First-principles data

We ran DFT (r2SCAN) on orthorhombic CuRhCa$_3$ (space group Pmmn) and found that its bulk modulus B is 35 GPa.
We ran r2SCAN+rVV10 on SnWO4 (space group Pnna) and found that its formation energy from the elements is -2.07 eV per atom. When SnWO4 (phase not stated) is measured, the formation enthalpy is -1163 kJ/mol (298 K).
When the (10$\bar{1}$0) surface plane of hexagonal calcium hexaluminate (space group P6$_3$mc) (terminated by Ca (out of CaAl$_6$O$_2$) over O, a half-occupied layer of O, Al$_6$O$_2$ (out of CaAl$_6$O$_2$) and 2 O) is calculated with DFT (r2SCAN), the occupied surface-state level above the bulk VBM is 0.22 eV, the energy of the lowest unoccupied surface state below the CBM is 1.09 eV and the mean tensile surface stress (τ$_{11}$ + τ$_{22}$)/2 is 2.9 N/m.
We ran DFT (r2SCAN) on orthorhombic ScLa$_3$Si$_2$ (space group Immm) and found that its ε′(633 nm) is 0.57 and its imaginary dielectric function ε$_2$(633 nm) is 19.
We ran DFT (r2SCAN) on orthorhombic MnBeKS$_3$ (space group Cmcm) and found that its energy above the hull (EAH) is 13 meV atom⁻¹, its cohesive energy (E$_{coh}$) is 3.97 eV per atom and its volumetric mass density is 2.71 g/cm3.
When BaAgGe (space group P4/nmm) is calculated with hybrid DFT (HSE06), the formation energy from the elements is -0.34 eV per atom.
We ran r2SCAN with HSE06 band edges on NaLaGa4S8 (space group Fddd) and found that its p-type Fermi-level pinning energy relative to the valence band maximum is 0.97 eV and its E$_C$ − E$_F$ at the n-type dopability limit is 0.46 eV.
We ran r2SCAN+rVV10 on amorphous Si$_{28}$C$_{65}$O$_7$ (density 2.133 g/cm³) (remark: a learned potential made the glass) and found that its elastic modulus (E) is 141.829 GPa, its bond length averaged over all bonds is 1.727 angstrom, its formation energy relative to the pure elements is 0.230 eV per atom and its pressure (−Tr(σ)/3) is -2.547 GPa.
We ran DFT (r2SCAN) on orthorhombic Ir$_5$NbTi$_6$ (space group Cmmm) and found that its Nb-site V$_{zz}$ is 4.02 ×10²¹ V/m², its niobium electric field gradient (EFG) asymmetry parameter is 0.27, its abs(C$_Q$) for Nb is 31.1 MHz and its highest Nb NQR frequency is 5.15 MHz.
When amorphous (ZrO$_2$)$_{0.824}$(La$_2$O$_3$)$_{0.176}$ is calculated with r2SCAN+rVV10 (remark: a learned potential made the glass), the specific heat capacity in the harmonic approximation at 100 K is 0.175 J/g·K, the specific heat capacity in the harmonic approximation at 150 K is 0.265 J/g·K, the specific heat capacity in the harmonic approximation at 200 K is 0.332 J/g·K, the specific heat capacity in the harmonic approximation at 250 K is 0.380 J/g·K, the specific heat capacity in the harmonic approximation at 300 K is 0.414 J/g·K and the specific heat capacity in the harmonic approximation at 400 K is 0.455 J/g·K.
We ran DFT (r2SCAN) on monoclinic GaZnSr (space group C2/m) and found that its 46 component of the elastic stiffness tensor in Voigt notation is 7.0 GPa.
When monoclinic SnZnO$_2$ (space group C2/m) is calculated with DFT (r2SCAN), the energy separation ΔE to the next valence band is 0.11 eV.